DFT results

* Zr2Se [#58]: r²SCAN+rVV10 magnetic moment per formula unit 0.00 μB
* Sn15SiS32 [#166]: r²SCANh net magnetic moment 0.00 μB/formula unit
* bismuth oxide iodide (BiOI) [#139]: r²SCAN+rVV10 total spin moment 0.00 μB/formula unit
* Na3Ti6NbO16 [#11]: r²SCAN+rVV10 net magnetic moment 0.00 μB per formula unit